DFT results

Crystal, Space group, Method, Result
La2Rh4AuAs3, #115, r2SCAN, unit cell volume (Z = 1) 189.2 Å³
Na2Cd(PO4)F, #62, r2SCAN, volume of the unit cell 450.4 Å³; number of atoms in the cell 36; volume per atom 12.51 Å³
TeSe3, #65, PBEsol, unit cell volume (Z = 2) 190.3 Å³; volume per atom 23.79 Å³
Sr3Ir4Ge4, #71, r2SCAN, cell volume V (22 atoms) 461.1 Å³; volume per atom 20.96 Å³
pyrite-type rhodium diselenide, -, OFR2, volume of the conventional unit cell (Z = 4) 217.1 Å³
Na2YRhO4, #10, r2SCAN, volume of the conventional unit cell (Z = 1) 96.32 Å³
MgSc5Ni4, #123, r2SCAN+rVV10, unit cell volume 170.4 Å³; number of formula units Z 1; volume per atom 17.04 Å³
HfWRuC, #187, WC, volume of the conventional unit cell (8 atoms) 109.4 Å³
GaAl2NP2, #156, PBE, cell volume (6 atoms) 103.8 Å³
platinum, #225, PBEsol, unit cell volume 60.20 Å³; number of atoms in the cell 4
ZrTi2N2O, #107, r2SCAN, unit cell volume 126.8 Å³; number of atoms in the cell 12; volume per atom 10.56 Å³
Li2BaTa2O7, I4/mmm, r2SCAN+rVV10, volume of the conventional unit cell (24 atoms) 284.6 Å³; volume per atom 11.86 Å³
Bi2SbTe3, P-3m1, r2SCAN, cell volume (12 atoms) 426.2 Å³
CsRb3As4H4, #1, r2SCAN, volume of the conventional unit cell 326.2 Å³; number of atoms in the cell 12; volume per atom 27.18 Å³
HfZr5FeNi, #42, PBEsol, volume of the conventional unit cell 597.9 Å³; number of formula units Z 4; volume per atom 18.69 Å³
Al2B2N3As, #160, PBE+D3(BJ), "volume of the conventional unit cell (hexagonal axes, Z = 3) 243.8 Å³; volume per atom 10.16 Å³"
Hg2CdTe3, #139, r2SCAN, cell volume 339.4 Å³; number of formula units Z 2
Ca2CuGa3Al4, #115, r2SCAN+rVV10, volume of the conventional unit cell 190.3 Å³; number of atoms in the cell 10; volume per atom 19.03 Å³
CoNiB2, Pm, SevenNet-l3i5 (machine-learned potential), volume of the unit cell (Z = 1) 31.69 Å³; volume per atom 7.924 Å³
AuAsSe, #8, LDA, unit cell volume (Z = 4) 239.1 Å³; volume per atom 19.92 Å³
Ti2MoPt, Fm-3m, PBE, conventional cell volume 248.6 Å³; number of atoms in the cell 16
NbSi, Cmcm, PBEsol, unit cell volume (8 atoms) 121.0 Å³
Li2MnO2, P-3m1, HSE06, volume of the unit cell 45.50 Å³; number of atoms in the cell 5
ZnInGaP4H4, Pc, HSE06, conventional cell volume (22 atoms) 398.4 Å³
BaAgBi, #59, r2SCAN+rVV10, cell volume (Z = 4) 396.6 Å³
TaOsRh2, #12, PBEsol, volume of the unit cell 115.1 Å³; number of atoms in the cell 8; volume per atom 14.38 Å³
Ti3Ni2Pd2P4, Pm, r2SCAN, unit cell volume 156.5 Å³; number of formula units Z 1
MgCuZn, #6, PBEsol, volume of the conventional unit cell 87.95 Å³; number of atoms in the cell 6; volume per atom 14.66 Å³
KAuBiBr, #129, optB86b-vdW, cell volume 270.0 Å³; number of atoms in the cell 8; volume per atom 33.75 Å³
IrN2O7, #8, r2SCAN+rVV10, unit cell volume 573.2 Å³; number of atoms in the cell 40
MgRhSi, #62, r2SCAN+rVV10, unit cell volume 182.5 Å³; number of atoms in the cell 12
Li3CrH3O, #71, r2SCAN, conventional cell volume (16 atoms) 128.2 Å³